Calculated properties

With r2SCAN+rVV10, we obtain for La3C2I3 (space group C222_1) an energy above hull of 0.0 meV/atom, a cohesive energy of 5.32 eV/atom, a density of 5.75 g/cm³ and a formation energy with spin-orbit coupling of -1.251 eV/atom. Calculations on GaZr3N (space group Pm-3m) with r2SCAN yield an energy of formation of -0.97 eV/atom. With PBEsol, we obtain for the W_Ta defect in Zn2PtTa (space group P4mm) (1 of 8 replaced) a substitution energy of 0.63 eV. Calculations on the (010) surface of NiLiAsO4 (space group Pnma) with r2SCAN+U (remark: may be polar) yield a surface energy of 1.20 J/m2. With r2SCAN, we obtain for SnCoTcHf (space group F-43m) a calculated band gap with spin-orbit coupling of 0.00 eV. With r2SCAN, we obtain for CeNa2K2O4 (space group C2/m) a highest phonon frequency of 536 cm-1, a highest longitudinal phonon frequency at gamma of 534 cm-1, a mean phonon frequency of 240 cm-1, a Debye temperature of the mean phonon frequency of 461 K, a widest phonon gap of 0 cm-1 and a zero point energy of 44.7 meV/atom. Calculations on pyrite-type SiN2 (+2.4% biaxial strain parallel to (001), zero out-of-plane strain) with r2SCAN yield an energy relative to the unstrained cell of 22.14 meV/atom and a mean in-plane stress, positive in tension of 19.00 GPa. With r2SCAN with spin–orbit coupling, we obtain for mobile electrons in NbAgBaS4 (space group P2_1/m) a highest power factor over relaxation time (300 K) of 16 ×10¹⁰ W/(m K² s), a highest power factor over relaxation time (600 K) of 24 ×10¹⁰ W/(m K² s) and a highest power factor over relaxation time (900 K) of 26 ×10¹⁰ W/(m K² s). Calculations on Li2Sn(OH)6·2H2O (space group P2_1/c) with r2SCAN and r2SCAN+rVV10 yield an electronic permittivity of 2.56, an ionic permittivity of 3.04, a refractive index of 1.60, a birefringence of 0.027, a reflectance below the gap of 0.053 and an electronic polarisability of 13.3 Å³ per formula unit. Calculations on ordered Cs0.75Rb0.25Sr0.5Ca0.5As (space group Fmm2) with PBEsol yield a volume of 37.4 Å³/atom. With r2SCAN, we obtain for InIr2Ti2 (space group P4/mbm) a calculated band gap with spin-orbit coupling of 0.00 eV. Calculations on GaHo3S6 (space group Cmc2_1) (T = 300 K) with r2SCAN yield a median free path (heat carriers) of 65 nm, a median speed (heat carriers) of 2.3 km/s and a median lifetime (heat carriers) of 26 ps.